Computed values

Within SCAN, HfO2 (Pca21) is found to have a unit cell volume (12 atoms) of 130.5 Å³.
Within r²SCAN, SnPbS₂ (R-3m) is found to have a unit cell volume (hexagonal axes, Z = 3) of 307.4 Å³.
Within r²SCAN, SrCaAgGa (Amm2) is found to have a unit cell volume of 232.9 Å³ and a number of formula units Z of 2.
Ca₂SrI₆ (P-62m) was studied in MACE-MPA-0+D3(BJ) (machine-learned potential), where its unit cell volume equals 318.0 Å³ and its number of formula units Z equals 1.
Within HSE06+D3(BJ), C₁₀H₆Cl₂AuI₄N₂ (P-1) is found to have a unit cell volume of 433.8 Å³ and a number of formula units Z of 1.
W₂InSi₃ (P4mm) was studied in mBEEF, where its unit cell volume (Z = 1) equals 88.62 Å³.
Within r²SCAN, Co3V3O8 (Imm2) is found to have a unit cell volume (Z = 2) of 290.9 Å³.
Within r²SCAN, Sr₄V₃O₁₀ (I4/mmm) is found to have a unit cell volume (Z = 2) of 410.0 Å³.